Calculated properties

crystal; space group; case; theory; average DOS within approximately ±0.2 eV of the Fermi level [states/eV per atom]
LaTi2Ga4; I4/mmm; (101) surface, 12.7 Å film; HISS; 0.525